Computed values

compound, symmetry, functional, result
trigonal MgBeCd2Te4, "P3m1, no. 156", r2SCAN, reciprocal of the direction-averaged inverse hole effective mass 0.365 m_0; G_Hill 15.26 GPa; Hill-averaged Young's modulus 40.85 GPa; single-crystal elastic constant C11 60.07 GPa; single-crystal elastic constant C12 32.03 GPa
orthorhombic TiNbP, "Pnma, no. 62", r2SCAN, imaginary part of the interband dielectric function at 3 eV 16; imaginary part of the interband dielectric function at 5 eV 10